Calculations on Ba2UCoO6 [Fm-3m] with DFT-r2SCAN yield a cell volume V of 581.4 Å³ and a number of atoms in the cell of 40.